Calculated properties

Mg2PdAl3 in R-3m, (11-20) surface; r2SCAN; work function 4.2 eV
Ti2MoC3 in Pnma, (100) surface, MoC (out of Ti2MoC3) termination above Ti2C2 (out of Ti2MoC3), Ti2MoC3 and Ti2MoC3; r2SCAN; work function 4.1 eV
kravtsovite (PdAg2S), (110) surface; r2SCAN+rVV10; work function 4.2 eV
TiPdNiAu in I-4m2, (100) surface, 11.5 Å film; MS-B86bl; work function 4.3 eV
Nb6VPd in I4/mmm, (100) surface, 9.1 Å thick film; r2SCAN+SOC; work function 4.4 eV
ordered CaPt2Ga1.5Al0.5 in P-4m2, (101) surface, 2 Ca termination above PtAl; r2SCAN; work function 2.6 eV
D022-TiGa3 in I4/mmm, (001) surface, ending in 2 Ga over TiGa; r2SCAN; work function 4.6 eV
TaVN in P4/nmm, (001) surface; r2SCAN; work function 3.0 eV